Crystal; Space group; Method; Result
HfWN; P3m1; PBEsol; "volume of the unit cell 40.19 Å³; number of atoms in the cell 3; volume per atom 13.40 Å³"
ZrTiV2O8; C222; PBEsol; "volume of the unit cell 280.0 Å³; number of formula units Z 2; volume per atom 11.67 Å³"
TaTiAl2; I4/mmm; PET-OMAD-S (machine-learned potential); volume of the unit cell (8 atoms) 127.7 Å³
LiSc2NbO6; Pmn21; r²SCAN; volume of the unit cell (Z = 2) 232.2 Å³